formula  space group  theory  remark  net moment [μB/formula unit]
Ti2V4O9  #165  r2SCAN+U+rVV10  -  0.00
Zr2ZnC  #63  r2SCAN  -  0.00
KBr2Cl  #10  r2SCAN+rVV10  -  0.00
MnCoAl2  #139  r2SCAN  the magnetic order is undecided  0.00
Ce3InS6  P21212  r2SCAN  -  1.0
Na3Fe(AsO4)(BO3)  #11  r2SCAN+U  -  0.00
PbCrF4  #12  PBEsol  another spin order may be lower  4.00
ScNb2O6  #136  r2SCAN0  -  1.00
MnCoSn  #194  LDA  -  3.27
PtV2SnS8  P2/m  BEEF-vdW  doubtful: it relaxed to a cell whose proportions differ from the given one's by over 8%; another spin order may be lower  1.82
Ca6La3Os  #11  r2SCAN  -  0.53
AcMnPO  #129  r2SCAN  -  0.00
LiAlTe2  #122  HSEsol  -  0.00
GeSi7C8  #186  HSE06+D3  -  0.00
RbLa2InGeTe2  P63/mmc  r2SCAN+rVV10  -  0.00
Tl2HfF6  #164  r2SCAN+rVV10  -  0.00
SrLaC3  #199  r2SCAN  -  0.92
YbNi4Au  #216  HSE06  -  2.33
Be6Mn8Si6O24SeS  #195  HISS  not the ground state  40.00
Ta4BTe8  #55  r2SCAN+rVV10  -  0.00
Cs2TiTe3O12  #166  r2SCAN  -  0.00
TiVMn2B2  #42  PBEsol  another spin order may be lower  0.62
TiTaFeCoAs2  Pmn21  r2SCAN  -  0.00
FeNbO3  #148  HSE06  another spin order may be lower  3.0
LuI3  #194  HSE06+D3  -  0.00
NaBiTi2O6  #99  r2SCAN  -  0.00
Cs2W2O7  #14  r2SCAN  -  0.00
Fe3Co3Ni2  #69  PBEsol  another spin order may be lower  13.64
VAu2Zn  #123  r2SCAN  -  0.00
Ag2CdSiS4  #121  r2SCAN  -  0.00
PrNi5  #191  r2SCAN  4f moments left out  1.85
EuFeGe3  I4mm  PBEsol  another spin order may be lower  6.56